hexagonal MgPtGa (P63/mmc, hexagonal) | DFT-r2SCAN | unscreened Drude ħω_p: 7.37 eV | lowest unscreened intraband plasma energy over electric-field directions: 6.82 eV | lowest bulk plasmon energy: 15.19 eV | Q_LSP (−ε′/ε″) at 633 nm: 1.5 | solar absorptivity of the opaque material: 25 % | T_vis of a 10 nm film: 38 %
tetragonal BaPd2PtAs2 (I4/mmm, tetragonal) | DFT-HSE06 | calculated energy gap: 0.00 eV
rhombohedral ScZrS2 (R3m, rhombohedral) | DFT-r2SCAN | occupation n_3d per Sc atom: 2.0 | scandium 3d band centre (filled states only, Fermi level at zero): -3.60 eV | occupation n_4d per Zr atom: 3.2 | zirconium 4d band centre (filled states only, Fermi level at zero): -3.53 eV | occupation n_3p per S atom: 4.6 | sulfur 3p band centre (filled states only, Fermi level at zero): -5.77 eV
monoclinic Ag3SbSe2S2 (C2, monoclinic), point defect V_Ag, 4c site (0.22, 0.34, 0.27), most favorable growth conditions for this defect | r2SCAN+rVV10 with HSE06 band edges | defect formation energy of the 0 charge state for EF at the valence band edge: 1.02 eV | defect formation energy of the -1 charge state for EF at the valence band edge: 1.06 eV
CsBi3Se5 (Pnma) | r2SCAN+D3 | formation energy: -0.68 eV/atom
Pr2Mn3Cu9As7 (P-6) | DFT-r2SCAN (remark: 4f moments left out; the magnetic order is undecided) | largest atom-resolved magnetic moment: 4.12 Bohr magnetons | saturation magnetic polarisation Js: 0.17 T | modulus of the electron spin polarization P(EF): 7 % | energy gain of the FM state over the most stable alternative spin configuration: -108 meV per magnetic atom
Na2TlNpCl6 (R3) | r2SCAN+rVV10 | saturation magnetic polarisation Js: 0.16 T
AlB2-type TaB2, +2.4% (10-10) biaxial strain | DFT-HSE06 | DOS near EF (about ±0.2 eV): 0.303 states/eV per atom | Fermi velocity averaged over the Fermi surface: 9.777 10⁵ m/s | strain energy per atom: 21.46 meV atom⁻¹ | average of the two in-plane principal stresses (tension taken as positive): 15.02 GPa
orthorhombic Cd4S2SeTe (Amm2, orthorhombic) | DFT-HSE06 | calculated minimum vertical band gap: 1.201 eV | directional harmonic mean hole mass ⟨1/mh*⟩⁻¹: 0.314 mₑ
tetragonal In(110)/cubic BN(110) contact | r2SCAN+rVV10 with HSE06 band edges (remark: this method failed a lab check: a barrier's change between two metals on one substrate) | n-type barrier height: 2.51 eV | p-type barrier height: 3.28 eV
Ga(010) on La2O3(0001) (A-type sesquioxide structure) | r2SCAN+rVV10 with HSE06 band edges | n-type barrier height: 1.87 eV
monoclinic Ca2LaYGa4SiGe3 (Cm, monoclinic) | DFT-HSE06 | calculated energy gap: 0.00 eV
YAgCuTe3 (P21/m) | r2SCAN+rVV10 | interband ε2 at 0.5 eV: 30 | interband ε2 at 0.75 eV: 12 | interband ε2 at 1 eV: 8.7 | interband ε2 at 1.25 eV: 4.7 | interband ε2 at 1.5 eV: 3.6 | interband ε2 at 2 eV: 6.0
monoclinic LaLuCl2Br4 (C2, monoclinic) | B1WC (remark: doubtful: the step to a band edge, which was taken from another method's bands, may not hold here) | calculated energy gap: 5.39 eV
tetragonal CoRu2Fe (P4/mmm, tetragonal) | DFT-PBEsol (remark: doubtful) | magneto-crystalline anisotropy energy per atom (positive values indicate an easy axis): 0.001 meV atom⁻¹ | magnetocrystalline anisotropy energy per unit volume (positive values favor an easy axis): 0.019 MJ/m³
MgZrInAl (Pmmm) | DFT-r2SCAN | interband ε2 at 0.5 eV: 18 | interband ε2 at 0.75 eV: 17 | interband ε2 at 1 eV: 17 | interband ε2 at 1.25 eV: 16 | interband ε2 at 1.5 eV: 17 | interband ε2 at 2 eV: 23
orthorhombic Ba3Mg4Sn4 (Immm, orthorhombic) | DFT-r2SCAN | formation energy: -0.62 eV/atom
orthorhombic Mg2InPN4 (Pmn21, orthorhombic), point defect C_N, 2a site at (0, 0.39, 0.08) | r2SCAN with HSE06 band edges | emission linewidth at 300 K for hole capture by the -1 charge state: 0.52 eV
Fe2CoP (I-4) | DFT-r2SCAN | Fe 3d projected DOS at the Fermi level (states/eV per Fe atom): 0.67 | Co 3d projected DOS at the Fermi level (states/eV per Co atom): 0.82 | P 3p projected DOS at the Fermi level (states/eV per P atom): 0.18
rhombohedral Co4PtNi3 (R3m, rhombohedral), point defect Mn_Co (site 2 of 4), 6.25% Mn-doped | DFT-PBEsol | DOS near EF (about ±0.4 eV): 1.229 states/eV per atom | spin polarisation in the vicinity of the Fermi level: -56.25 % | total spin moment per cell: 36.94 Bohr magnetons | maximum spin magnetic moment on a single atom: 2.826 Bohr magnetons
CH5N7O3 (C2/c) | DFT-HSE06 | calculated energy gap: 5.13 eV
monoclinic Fe6OF11 (Cm, monoclinic) | r2SCAN+U shifted to the HSE06 gap | calculated E_onset − Eg: 0.16 eV | threshold energy for direct absorption of 10 per micrometer: 3.39 eV | direct-transition absorption coefficient α(589 nm): 0.0059 per μm | ideal solar cell efficiency for a 0.5 μm thick absorber with direct absorption only: 7.7 %
Sc3RuC4 on N-terminated diamond(001) | DFT-r2SCAN | interfacial energy per unit area (γ_int): 1.60 J m-2
cubic AgSc5S8 (F-43m, cubic) | DFT-r2SCAN | rms vibrational amplitude of silver along a single axis at T = 298 K: 0.124 angstrom | rms vibrational amplitude of scandium along a single axis at T = 298 K: 0.099 angstrom | rms vibrational amplitude of sulfur along a single axis at T = 298 K: 0.098 angstrom
trigonal CsTl2Bi2Cl9 (P-3m1, trigonal) | r2SCAN+rVV10 | energy above the ground-state hull: 44 meV atom⁻¹ | cohesive energy: 3.00 eV/atom | mass per unit volume: 4.80 g cm⁻³ | DFT+SOC formation energy: -1.316 eV/atom
hexagonal YNiIn(0001) slab (P-62m, hexagonal), top layer Ni2In3, then Y3Ni and, on the other side, top layer Y3Ni, then Ni2In3 | DFT-r2SCAN | average surface energy: 1.41 J m-2 | mean surface stress (fxx + fyy)/2 (tension positive): 1.1 N/m
Ca6Cu2Au (P-31m) | DFT-PBEsol | formation energy: -0.15 eV/atom
Tl2CrCl5 (P4/mmm) | r2SCAN+U+rVV10 | CBM effective mass: 0.92 mₑ
trigonal PbZnCoF6 (P-31c, trigonal) | DFT-HSE06 | calculated energy gap: 4.81 eV
orthorhombic BaMg4Au (Pmma, orthorhombic) | DFT-r2SCAN | worst-axis resistivity scaling figure of merit ρ0 × λ: 34.8 ×10⁻¹⁶ Ω m²
monoclinic AgHfO(PO4) (C2/c, monoclinic), (110) surface plane, top layer Ag (out of AgP), then O, P (out of AgP) and O | DFT-r2SCAN | E_surf: 0.91 J m-2
hexagonal Mg5Pd3Ag (P63/mcm, hexagonal) | DFT-r2SCAN | N(EF): 0.33 per eV per atom